Simulation summary

| Compound | Symmetry | Theory | Color coordinate L* | CIELAB red-green coordinate a* | Colour coordinate b* | CIELAB chroma C* |
|---|---|---|---|---|---|---|
| MgAg3Au2 | Cmmm | r2SCAN meta-GGA | 92 | 3 | 8 | 8 |